## B2Si3GeP2 (space group C2)
DFT-LDA results
maximum zone-centre vibrational frequency of the computational cell: 769.9 cm-1
E_mix (ref. BSi2P and BGe2P, both I-42d): 1.323 meV atom⁻¹

## Sr2WO5 (space group C2/c), +1.2% biaxial strain in the (001) plane
r²SCAN results
maximum zone-centre vibrational frequency of the computational cell: 894.6 cm-1
E_strain: 2.045 meV atom⁻¹
mean in-plane normal stress in the tension-positive convention: 1.794 GPa

## Mg3ZnSi4O12 (space group C2)
r²SCAN results
maximum zone-centre vibrational frequency of the computational cell: 1120 cm-1
E_mix (ref. ZnSiO3 and MgSiO3, both Ibam): -2.020 meV atom⁻¹

## Li2V2Se5S (space group P1)
HSE results
maximum zone-centre vibrational frequency of the computational cell: 569.8 cm-1
E_mix (ref. LiVSe3 and LiVS3, both Cm): 3.719 meV atom⁻¹

## YLuAgO2 (space group I4mm)
MACE-MPA-0 (machine-learned potential) results
maximum zone-centre vibrational frequency of the computational cell: 547.6 cm-1
E_mix (ref. Y2AgO2 and Lu2AgO2, both I4/mmm): 3.219 meV atom⁻¹

## RbCuO (space group Cmcm)
MACE-MPA-0 (machine-learned potential) results
maximum zone-centre vibrational frequency of the computational cell: 593.1 cm-1